Simulation summary

monoclinic NaLiMg₂Zn₄Ga₂O₁₀ (space group P2₁, no. 4) was studied in DFT (r2SCAN), where its magnetic moment per formula unit equals 0.00 μB.

trigonal RuCo₂ (space group P3̄m1, no. 164) was studied in AM05 (remark: another spin order may be lower), where its magnetic moment per formula unit equals 2.97 μB.

Within hybrid DFT (HSE06), monoclinic Na₅Lu₆AuS₁₂ (space group C2, no. 5) is found to have a magnetic moment of 0.00 μB per formula unit.

tetragonal PdMn (space group P4/mmm, no. 123) was studied in hybrid DFT (HSE06) (remark: doubtful: it relaxed to a cell whose proportions differ from the given one's by over 8%), where its magnetic moment equals 0.00 μB/formula unit.

monoclinic Zn₂V₂Se₃S₃ (space group Pm, no. 6) was studied in DFT-PBEsol (remark: doubtful: it relaxed to a cell whose proportions differ from the given one's by over 8%; another spin order may be lower), where its total magnetic moment per formula unit equals 1.52 μB.

Within PBEsol+SOC, Sc3CoNiPt (space group I4/mmm) is found to have a net moment of 0.43 μB/formula unit.

Within DFT (r2SCAN), orthorhombic Cs₂CrSe₂ (space group Immm, no. 71) is found to have a magnetic moment of 0.00 μB/formula unit.

Within r2SCAN+rVV10, monoclinic AgAsS₂ (space group Cc, no. 9) is found to have a magnetic moment of 0.00 μB per formula unit.